Computed values

With r²SCAN, we obtain for Ti6CN (P-31c) an isochoric heat capacity (50 K) of 20.8 J/(mol K), an isochoric heat capacity (100 K) of 74.4 J/(mol K), an isochoric heat capacity (200 K) of 136.0 J/(mol K), an isochoric heat capacity (298 K) of 163.2 J/(mol K), an isochoric heat capacity (600 K) of 188.8 J/(mol K) and an isochoric heat capacity (1000 K) of 195.2 J/(mol K).
Calculations on Nb4N5 (I4/m) with r²SCAN yield an isochoric heat capacity (50 K) of 22.5 J/(mol K), an isochoric heat capacity (100 K) of 65.7 J/(mol K), an isochoric heat capacity (200 K) of 129.6 J/(mol K), an isochoric heat capacity (298 K) of 167.4 J/(mol K), an isochoric heat capacity (600 K) of 207.0 J/(mol K) and an isochoric heat capacity (1000 K) of 217.8 J/(mol K).
Calculations on monoclinic GaBeCuSe$_{3}$ (Cm) with r²SCAN yield an isochoric heat capacity (50 K) of 40.8 J/(mol K), an isochoric heat capacity (100 K) of 84.0 J/(mol K), an isochoric heat capacity (200 K) of 121.8 J/(mol K), an isochoric heat capacity (298 K) of 135.0 J/(mol K), an isochoric heat capacity (600 K) of 145.8 J/(mol K) and an isochoric heat capacity (1000 K) of 148.2 J/(mol K).
With r²SCAN, we obtain for chalcopyrite Ga$_{0.5}$Al$_{0.5}$P an isochoric heat capacity (50 K) of 7.2 J/(mol K), an isochoric heat capacity (100 K) of 18.8 J/(mol K), an isochoric heat capacity (200 K) of 35.2 J/(mol K), an isochoric heat capacity (298 K) of 42.0 J/(mol K), an isochoric heat capacity (600 K) of 47.8 J/(mol K) and an isochoric heat capacity (1000 K) of 49.0 J/(mol K).
With r²SCAN, we obtain for GdBi2O4Cl (P4/mmm) an isochoric heat capacity (50 K) of 48.8 J/(mol K), an isochoric heat capacity (100 K) of 95.2 J/(mol K), an isochoric heat capacity (200 K) of 148.0 J/(mol K), an isochoric heat capacity (298 K) of 171.2 J/(mol K), an isochoric heat capacity (600 K) of 191.2 J/(mol K) and an isochoric heat capacity (1000 K) of 196.8 J/(mol K).
Calculations on Cu2MoS4 (P-42m) with r2SCAN+rVV10 yield an isochoric heat capacity (50 K) of 39.9 J/(mol K), an isochoric heat capacity (100 K) of 86.1 J/(mol K), an isochoric heat capacity (200 K) of 135.1 J/(mol K), an isochoric heat capacity (298 K) of 154.0 J/(mol K), an isochoric heat capacity (600 K) of 168.7 J/(mol K) and an isochoric heat capacity (1000 K) of 172.2 J/(mol K).
Calculations on cubic Ir$_{7}$Ni (Fm$\bar{3}$m) with r²SCAN yield an isochoric heat capacity (50 K) of 59.2 J/(mol K), an isochoric heat capacity (100 K) of 138.4 J/(mol K), an isochoric heat capacity (200 K) of 180.8 J/(mol K), an isochoric heat capacity (298 K) of 191.2 J/(mol K), an isochoric heat capacity (600 K) of 197.6 J/(mol K) and an isochoric heat capacity (1000 K) of 198.4 J/(mol K).
With r2SCAN+U, we obtain for triclinic MgFeVP$_{4}$O$_{14}$ (P1) an isochoric heat capacity (50 K) of 40 J/(mol K), an isochoric heat capacity (100 K) of 124 J/(mol K), an isochoric heat capacity (200 K) of 252 J/(mol K), an isochoric heat capacity (298 K) of 332 J/(mol K), an isochoric heat capacity (600 K) of 447 J/(mol K) and an isochoric heat capacity (1000 K) of 491 J/(mol K).
Calculations on trigonal CrZnKF$_{6}$ (P$\bar{3}$1c) with r2SCAN+U yield an isochoric heat capacity (50 K) of 41.4 J/(mol K), an isochoric heat capacity (100 K) of 95.4 J/(mol K), an isochoric heat capacity (200 K) of 161.1 J/(mol K), an isochoric heat capacity (298 K) of 189.0 J/(mol K), an isochoric heat capacity (600 K) of 214.2 J/(mol K) and an isochoric heat capacity (1000 K) of 220.5 J/(mol K).
Calculations on orthorhombic NiLi$_{2}$O$_{2}$ (Immm) with r2SCAN+U yield an isochoric heat capacity (50 K) of 5.5 J/(mol K), an isochoric heat capacity (100 K) of 23.0 J/(mol K), an isochoric heat capacity (200 K) of 64.0 J/(mol K), an isochoric heat capacity (298 K) of 88.5 J/(mol K), an isochoric heat capacity (600 K) of 113.5 J/(mol K) and an isochoric heat capacity (1000 K) of 120.5 J/(mol K).
With r²SCAN, we obtain for monoclinic Nb$_{2}$La$_{5}$O$_{12}$ (C2/m) an isochoric heat capacity (50 K) of 68 J/(mol K), an isochoric heat capacity (100 K) of 179 J/(mol K), an isochoric heat capacity (200 K) of 325 J/(mol K), an isochoric heat capacity (298 K) of 390 J/(mol K), an isochoric heat capacity (600 K) of 450 J/(mol K) and an isochoric heat capacity (1000 K) of 466 J/(mol K).
With r2SCAN+U, we obtain for Cu2CoSiO5 (C2/m) an isochoric heat capacity (50 K) of 24.3 J/(mol K), an isochoric heat capacity (100 K) of 68.4 J/(mol K), an isochoric heat capacity (200 K) of 128.7 J/(mol K), an isochoric heat capacity (298 K) of 163.8 J/(mol K), an isochoric heat capacity (600 K) of 203.4 J/(mol K) and an isochoric heat capacity (1000 K) of 216.0 J/(mol K).
Calculations on hexagonal Ga$_{2}$La (P6/mmm) with r²SCAN yield an isochoric heat capacity (50 K) of 32.7 J/(mol K), an isochoric heat capacity (100 K) of 56.1 J/(mol K), an isochoric heat capacity (200 K) of 69.0 J/(mol K), an isochoric heat capacity (298 K) of 72.0 J/(mol K), an isochoric heat capacity (600 K) of 74.1 J/(mol K) and an isochoric heat capacity (1000 K) of 74.7 J/(mol K).
With r²SCAN, we obtain for LaTa7O19 (P-6c2) an isochoric heat capacity (50 K) of 81 J/(mol K), an isochoric heat capacity (100 K) of 211 J/(mol K), an isochoric heat capacity (200 K) of 400 J/(mol K), an isochoric heat capacity (298 K) of 502 J/(mol K), an isochoric heat capacity (600 K) of 618 J/(mol K) and an isochoric heat capacity (1000 K) of 651 J/(mol K).
Calculations on β-lithium metastannate (Li2SnO3) with r²SCAN yield an isochoric heat capacity (50 K) of 12.6 J/(mol K), an isochoric heat capacity (100 K) of 42.6 J/(mol K), an isochoric heat capacity (200 K) of 91.2 J/(mol K), an isochoric heat capacity (298 K) of 116.4 J/(mol K), an isochoric heat capacity (600 K) of 139.8 J/(mol K) and an isochoric heat capacity (1000 K) of 145.8 J/(mol K).
Calculations on rhombohedral Ba$_{3}$GaB$_{3}$O$_{9}$ (R$\bar{3}$) with r²SCAN yield an isochoric heat capacity (50 K) of 53 J/(mol K), an isochoric heat capacity (100 K) of 131 J/(mol K), an isochoric heat capacity (200 K) of 222 J/(mol K), an isochoric heat capacity (298 K) of 274 J/(mol K), an isochoric heat capacity (600 K) of 347 J/(mol K) and an isochoric heat capacity (1000 K) of 378 J/(mol K).